{"compound": "C16H12CdCl2N4O2", "space_group": "C2/c", "method": "r2SCAN+rVV10", "main component Vzz of the EFG tensor at Cl [×10²¹ V/m²]": -7.30, "(Vxx − Vyy)/Vzz at the Cl site": 0.21, "unsigned quadrupole coupling constant (QCC) of Cl [MHz]": 14.4, "max. NQR freq. (Cl) [MHz]": 7.27}
{"compound": "Fe3NbV2(PO4)6", "space_group": "R3", "method": "r2SCAN+U", "first-neighbor distance r(P–O) [Å]": 1.50, "first-neighbor distance r(Nb–O) [Å]": 1.91, "first-neighbor distance r(Fe–O) [Å]": 1.92, "first-neighbor distance r(V–O) [Å]": 2.14}